First-principles data

TiMoAl6 (space group C2/m, monoclinic) was studied in PBEsol, where its volume of the conventional unit cell (Z = 2) equals 241.6 Å³. Within PBE, TiNb2TaC4 (space group P2/m, monoclinic) is found to have a volume of the conventional unit cell (8 atoms) of 87.88 Å³. Tl2LiAgThO4 (space group Cm) was studied in HSE06, where its volume of the conventional unit cell equals 372.1 Å³ and its number of formula units Z equals 2. MoNbWC3 (space group P3m1, trigonal) was studied in MACE-MPA-0 (machine-learned potential), where its volume of the conventional unit cell equals 64.80 Å³, its number of formula units Z equals 1 and its volume per atom equals 10.80 Å³. LiCeSn2 (space group Cmcm, orthorhombic) was studied in r2SCAN, where its volume of the conventional unit cell equals 396.5 Å³ and its number of atoms in the cell equals 16. CoGaAl2O6 (space group Cm) was studied in r2SCAN, where its volume of the conventional unit cell (Z = 2) equals 191.4 Å³. InAl4SbAs4 (space group Imm2, orthorhombic) was studied in optB88-vdW, where its volume of the conventional unit cell equals 520.6 Å³ and its number of formula units Z equals 2. Within r2SCAN, Pb4Zr3TiO12 (PZT 75/25) (space group P1, triclinic) is found to have a volume of the conventional unit cell of 281.4 Å³ and a number of atoms in the cell of 20. Gd12Co4Cu3 (space group Immm) was studied in r2SCAN, where its volume of the conventional unit cell equals 937.1 Å³ and its number of atoms in the cell equals 38. Mg2Cd4ZnHgTe8 (space group Imm2, orthorhombic) was studied in PET-OMat-S (machine-learned potential), where its volume of the conventional unit cell equals 1122 Å³ and its number of formula units Z equals 2. AuGaSi (space group F-43m, cubic) was studied in RPBE, where its volume of the conventional unit cell (12 atoms) equals 232.9 Å³. BiGaS3 (space group P21/m, monoclinic) was studied in PBEsol, where its volume of the conventional unit cell equals 256.7 Å³, its number of formula units Z equals 2 and its volume per atom equals 25.67 Å³. Within vdW-DF2, HfGe2SiO8 (space group Pm, monoclinic) is found to have a volume of the conventional unit cell of 128.8 Å³ and a number of atoms in the cell of 12. Within PBEsol, Ti2MnFeNi2Al2 (space group P-4m2, tetragonal) is found to have a volume of the conventional unit cell of 97.47 Å³, a number of atoms in the cell of 8 and a volume per atom of 12.18 Å³. Within r²SCAN+rVV10, Th2BiSb3 (space group P-4m2, tetragonal) is found to have a volume of the conventional unit cell of 180.5 Å³ and a number of formula units Z of 1. MgLaNi2Ge2 (space group P-3m1, trigonal) was studied in LDA, where its volume of the conventional unit cell (Z = 1) equals 101.2 Å³. Y7In3N2 (space group Cmmm) was studied in r2SCAN, where its volume of the conventional unit cell (24 atoms) equals 557.0 Å³. Ti2AlSi2 (space group Immm, orthorhombic) was studied in GAM, where its volume of the conventional unit cell equals 139.5 Å³ and its number of formula units Z equals 2. Within r2SCAN, Sr9Ag3Ir8O36 (space group R3, rhombohedral) is found to have a volume of the conventional unit cell (hexagonal axes, 168 atoms) of 2515 Å³. Li2PuO4 (space group Pnma, orthorhombic) was studied in r²SCAN+U, where its volume of the conventional unit cell equals 318.6 Å³, its number of atoms in the cell equals 28 and its volume per atom equals 11.38 Å³. HgCdP4 (space group C2, monoclinic) was studied in r²SCAN+rVV10, where its volume of the conventional unit cell equals 265.9 Å³ and its number of atoms in the cell equals 12. Within r²SCAN+rVV10, RbPuTe4 (space group P4/nbm, tetragonal) is found to have a volume of the conventional unit cell (Z = 2) of 430.2 Å³. Ca4MgSe5 (space group R-3m, rhombohedral) was studied in SevenNet-l3i5 (machine-learned potential), where its volume of the conventional unit cell (hexagonal axes, 30 atoms) equals 761.6 Å³. CuAu-ordered Ga2PAs (space group P-4m2, tetragonal) was studied in PBE, where its volume of the conventional unit cell equals 89.32 Å³ and its number of formula units Z equals 1. WIr4Al3 (space group P4/mmm, tetragonal) was studied in HSE12+SOC, where its volume of the conventional unit cell equals 108.4 Å³ and its number of atoms in the cell equals 8. Within r2SCAN, Na2MgMn2P2H2 (space group I4/mmm) is found to have a volume of the conventional unit cell of 266.6 Å³ and a number of formula units Z of 2. orthorhombic yttrium fluoride was studied in PBEsol, where its volume of the conventional unit cell (16 atoms) equals 189.3 Å³. Within PBE, RbZn4P3 (space group P4/mmm, tetragonal) is found to have a volume of the conventional unit cell of 169.9 Å³, a number of formula units Z of 1 and a volume per atom of 21.24 Å³. Within r²SCAN+rVV10, CuAg5Al2 (space group P4/mmm) is found to have a volume of the conventional unit cell of 125.5 Å³ and a number of formula units Z of 1. In2VPO8 (space group Amm2, orthorhombic) was studied in CHGNet 0.3.0 (machine-learned potential), where its volume of the conventional unit cell equals 321.6 Å³ and its number of formula units Z equals 2. Within vdW-DF3-opt1, Ca3MoO6 (space group C2/m, monoclinic) is found to have a volume of the conventional unit cell (20 atoms) of 257.6 Å³ and a volume per atom of 12.88 Å³. W2MoO9 (space group Cmmm, orthorhombic) was studied in WC, where its volume of the conventional unit cell equals 360.5 Å³ and its number of formula units Z equals 2.